First-principles data

We ran PBEsol on Ni8In2Sb [C2/m] and found that its mean distance from the Ni site to its first shell of neighbours is 2.544 Å.